DFT results

Task: estimate the r2SCAN result for As in dilute solid solution in Zr3AlN [Cmcm, orthorhombic] (remark: it replaces Al).
Answer: ΔH_sol at saturation 0.14 eV and volume change ΔV -4.2 Å³ per solute atom

Task: estimate the r2SCAN result for Mg in dilute solid solution in ordered Hf0.25Ti0.75N [Pm-3m, cubic] (remark: it replaces Ti).
Answer: ΔH_sol at saturation 0.21 eV and volume change ΔV 0.6 Å³ per solute atom

Q: What does r2SCAN give for dilute substitutional B on the Si site (BSi) in Y3Pd2Si3 [Cmcm, orthorhombic]?
A: The ΔH_sol at saturation is 1.21 eV and the volume change ΔV is -4.8 Å³ per solute atom.